1. monoclinic lithium triniobate in C2/c, at 300 K: r²SCAN κ$_L$ 2.6 W/(m K), lattice thermal conductivity without isotope scattering 2.6 W/(m K), lattice thermal conductivity κ$_L$ for 100 nm grains 2.2 W/(m K), lattice thermal diffusivity α$_L$ 0.95 mm²/s, volumetric heat capacity at constant volume 2.71 MJ/(m³ K), heat-capacity-weighted anharmonic linewidth (% of frequency) 4.4
2. monoclinic K$_3$LiNiO$_4$ in C2/c: r2SCAN+U electron density-of-states effective mass 2.1 m_0, effective density of states in the conduction band at 300 K 7.8e+19 cm⁻³, splitting between the lowest CB and the next like-spin CB 0.05 eV, energy distance to the bottom of the conduction band of opposite spin 1.68 eV, effective mass of holes 12 m_0, density of states effective mass of holes 11 m_0